Simulation summary

Task: estimate the DFT (r2SCAN) result for SrCrO2 (space group P4/mmm).
Answer: ρ 5.27 g cm⁻³ and energy of cohesion 5.27 eV/atom

Task: estimate the DFT (r2SCAN) result for hexagonal Fe3 Ga3 S12 Sc2 (space group No. 173).
Answer: ρ 3.24 g cm⁻³ and energy of cohesion 4.29 eV/atom

Q: What does DFT (r2SCAN) give for K5Na5Ga2O8 (space group Pmc21)?
A: The ρ is 3.09 g cm⁻³, the energy above the lowest-energy combination of other phases is 24 meV/atom and the energy of cohesion is 3.56 eV/atom.

Task: estimate the DFT (PBEsol) result for trigonal Ge1 Si2 Sn1 (space group No. 156).
Answer: ρ 4.261 g cm⁻³, average nearest-neighbor distance 2.461 Å, a 4.066 Å, lattice constant c 6.736 Å, Si–neighbour distance averaged over the 4 closest atoms 2.504 Å and Ge–neighbour distance averaged over the 4 closest atoms 2.455 Å

Q: What does DFT (r2SCAN) give for Ca2Ni3Si5 (space group Ibam)?
A: The ρ is 4.35 g cm⁻³, the energy above the lowest-energy combination of other phases is -13 meV/atom, the energy of cohesion is 4.74 eV/atom and the DOS(EF) is 0.33 per eV per atom.

Task: estimate the r2SCAN+U result for triclinic Mo4 O49 P8 Zr8 (space group No. 1).
Answer: ρ 3.31 g cm⁻³ and energy above the lowest-energy combination of other phases 18 meV/atom

Task: estimate the r2SCAN+rVV10 result for monoclinic Co₂O₂(SO₄)·3H₂O (space group No. 9).
Answer: ρ 3.40 g cm⁻³ and energy of cohesion 4.13 eV/atom

Q: What does DFT (r2SCAN) give for YPtBi (space group F-43m)?
A: The ρ is 10.87 g cm⁻³, the energy above the lowest-energy combination of other phases is -183 meV/atom, the energy of cohesion is 5.20 eV/atom and the DOS(EF) is 0.01 per eV per atom.

Q: What does DFT (r2SCAN) give for cubic Ba2 Eu1 O6 W1 (space group No. 225)?
A: The ρ is 7.51 g cm⁻³, the energy above the lowest-energy combination of other phases is 9 meV/atom and the energy of cohesion is 6.13 eV/atom.

Q: What does r2SCAN+U give for monoclinic Cl3 Mn1 Mo1 S1 (space group No. 6)?
A: The ρ is 3.50 g cm⁻³ and the energy above the lowest-energy combination of other phases is 27 meV/atom.

Q: What does r2SCAN+rVV10 give for orthorhombic Bi2 Ge1 O5 (space group No. 36)?
A: The ρ is 8.26 g cm⁻³, the energy above the lowest-energy combination of other phases is -1 meV/atom and the energy of cohesion is 4.52 eV/atom.

Task: estimate the r2SCANh result for cubic perovskite BaNbO₃.
Answer: ρ 6.76 g cm⁻³